Computed values

- tetragonal Ca1 Ir2 Zn4 [I4/mmm], 193Ir Mössbauer effect: r2SCAN meta-GGA Ir Mössbauer isomer shift with respect to iridium metal -0.47 mm/s
- IrPtGa2 [P4/mmm], 193Ir Mössbauer spectrum: r2SCAN meta-GGA Ir Mössbauer isomer shift with respect to iridium metal -0.80 mm/s
- monoclinic Al1 Ca2 Ir2 [C2/c], 193Ir Mössbauer effect: r2SCAN meta-GGA Ir Mössbauer isomer shift with respect to iridium metal 1.55 mm/s
- cubic Ir1 Sb1 Ti6 [Pm-3], 193Ir Mössbauer effect: r2SCAN meta-GGA Ir Mössbauer isomer shift with respect to iridium metal 1.69 mm/s
- monoclinic Ir1 Mg2 Sn2 [C2/m], 193Ir Mössbauer effect: r2SCAN meta-GGA Ir Mössbauer isomer shift with respect to iridium metal 0.19 mm/s
- cubic Ir1 Mg1 Zn2 [Fm-3m], 193Ir Mössbauer effect: r2SCAN meta-GGA Ir Mössbauer isomer shift with respect to iridium metal 0.20 mm/s, electric quadrupole splitting at the iridium nucleus 0.00 mm/s
- tetragonal Ga2 Ir1 Ru1 [P4/mmm], 193Ir Mössbauer effect: r2SCAN meta-GGA Ir Mössbauer isomer shift with respect to iridium metal -1.17 mm/s
- orthorhombic F6 Ir1 K1 Ni1 [Imma], 193Ir Mössbauer effect: r2SCAN meta-GGA Ir Mössbauer isomer shift with respect to iridium metal -2.90 mm/s